Computed values

Li₇VAs₄ (C2/c) by r2SCAN -> volume 17.8 Å³ per atom
chalcopyrite CuAlS₂ (I4̄2d) by HSE06 with spin-orbit coupling where it matters, at 300 K -> density-of-states mass of the holes in HSE06 1.19 mₑ
Sr₃TiSn₂O₉ (P3̄m1) by PBEsol (remark: doubtful) -> hole mass (harmonic mean over directions) 1.051 m_e
CaSn4Se3S2 (Cm) by HSE06 -> calculated band gap 0.67 eV
Ce3InC (Pm-3m) by r2SCAN -> elastic constant (C11) 126 GPa, elastic constant (C12) 22.0 GPa, elastic constant (C44) 42.1 GPa
CaSc gate electrode on amorphous HfO₂ by r2SCAN with HSE06 band edges (remark: a learned potential made the glass; doubtful) -> hole barrier 4.554 eV
FeInO₄ (P2₁/c) by r2SCAN -> mean distance from the Fe site to its 6 nearest neighbours 1.867 Å
LaFe₄Al₈ (I4/mmm) by r2SCAN -> percent change of axes for 1 percent of volume (a) 0.33, percent change of axes for 1 percent of volume (c) 0.33
AcNpO₅ (Immm) by r2SCAN -> volume 18.1 Å³ per atom
AgIn3P2Te2 (P-4m2), P vacancy, in the growth that favours it most by r2SCAN+rVV10 with HSE06 band edges -> formation energy with Fermi level in mid gap 2.29 eV
TlIn₃S₃ (Pnnm), temperature: 300 by r2SCAN+rVV10 -> mean lattice thermal conductivity with one isotope of each element at 300 K by the Boltzmann equation in r2SCAN 1.14 W/(m K), share of the heat-carrying phonons' scattering that is by four-phonon collisions at 300 K by the Boltzmann equation in r2SCAN 10.8 %, free path beyond which half of the heat is carried at 300 K by the Boltzmann equation in r2SCAN 26.4 nm
MgNi₄Sn₆ (I4̄2m) by r2SCAN -> shear modulus 32.1 GPa, Young's modulus 86.3 GPa, Poisson ratio 0.34, density 7.69 g/cm³, hydrostatic bulk modulus 92.4 GPa, universal anisotropy index 0.37
orthorhombic MgGeN2 (Pna21), at 300 K by r2SCAN -> median free path (heat carriers) 280 nm, median speed (heat carriers) 4.3 km/s, median lifetime (heat carriers) 59 ps
AgBiSiSe₄ (I4̄) by r2SCAN -> volume 27.9 Å³ per atom
BaSr₂Y₂Cu₂PtO₁₀ (Cm), temperature: 300 by Boltzmann equation in PET-OMat, on a structure that the potential relaxed and DFT didn't -> mean width of the phonons, as a share of their frequency, at 300 K by the Boltzmann equation in a learned potential 5.16 %, share of the lattice thermal conductivity that is tunnelling between modes at 300 K by the Boltzmann equation in a learned potential 33.82 %, share of the heat-carrying phonons' scattering that is by four-phonon collisions at 300 K by the Boltzmann equation in a learned potential 10.5 %, free path beyond which half of the heat is carried at 300 K by the Boltzmann equation in a learned potential 3.5 nm
Ti₃Ru₂Fe (P4/mmm), at 12 GPa by OFR2 -> calculated band gap 0.00 eV
Zn2Fe(PO4)2·4H2O (P21/c) by HSE06 -> calculated least direct gap 3.76 eV
BaSrTi2N4 (P4mm), at 600 K by r2SCAN -> lattice thermal conductivity 3.8 W/(m K), isotopically pure lattice thermal conductivity 3.8 W/(m K), lattice thermal conductivity in 100 nm grains 3.1 W/(m K), lattice thermal diffusivity 1.5 mm²/s, isochoric heat capacity 2.53 MJ/(m³ K), heat capacity weighted anharmonic linewidth percent of frequency 4.0
MgTa2O6 (P42/mnm), (110) surface, ending in 2 O over O by r2SCAN -> outer atoms move out from slab middle (O) -0.01 Å
BiRuO4 (P2/c) by r2SCAN -> volume 12.8 Å³ per atom
La₂PtSi₃ (Fmmm) by r2SCAN -> plasma frequency 2.76 eV, rms Fermi velocity 3.12 ×10⁵ m/s, resistivity times mean free path 22.4 ×10⁻¹⁶ Ω m², lowest plasma frequency 2.56 eV, highest plasma frequency 2.96 eV, resistivity times mean free path along best axis 21.3 ×10⁻¹⁶ Ω m²
Pm-3m NdB6(111) on Fm-3m Al(111) by r2SCAN+rVV10 -> work of separation 1.41 J/m², shortest distance across 2.25 Å, contact potential -0.0218 eV
Sb₃Se₄ (001) surface (C2/m) by r2SCAN+rVV10 -> work function 4.67 eV
Hf₂ZrC₃ (P3̄m1) by r2SCAN with the coupling to phonons -> Sommerfeld coefficient γ in r2SCAN 2.03 mJ/(mol K²)